ZnY8Se4S3 [#166] was studied in r²SCAN, where its K0 equals 80 GPa.